Computed values

r2SCAN+rVV10 predicts that AlGa2Sb3 in I-4m2 (at 300 K) has a lattice thermal conductivity κ_L of 37 W/m-K, a κ_L (isotopically pure) of 37 W/m-K, a phonon thermal conductivity for a grain size of 100 nm of 8.3 W/m-K, a lattice heat diffusivity of 27 mm²/s, a C_V of 1.35 MJ/(m³ K) and a specific-heat-weighted anharmonic phonon linewidth in percent of frequency of 0.46. r²SCAN gives Pd2AgS3 in P-3m1 (at 300 K) a phonon thermal conductivity along the a axis of 2.2 W/m-K, a κ_L,b of 2.2 W/m-K and a lattice thermal conductivity along the c axis of 0.78 W/m-K.